At the DFT (PBEsol) level, Pb2ZnSn3Se6 (space group C2/m) (remark: doubtful: the gap is so narrow that the bands may be crossed or inverted) shows a calculated band gap of 0.10 eV.